## Li3Co2(PO4)(P2O7) [P1]
r²SCAN+U results
V/N: 12.0 Å3/atom

## CrB2O3F2 [Cmc21]
r²SCAN+rVV10 results
V/N: 9.6 Å3/atom

## cesium rubidium yttrium fluoride Cs2RbYF6 [Fm-3m]
HSE results
computed band gap: 8.42 eV

## alpha-Zr, external pressure of 3 GPa
EAM (force field) results
remark: without LO-TO splitting
highest-frequency Γ mode without LO–TO splitting: 184 cm⁻¹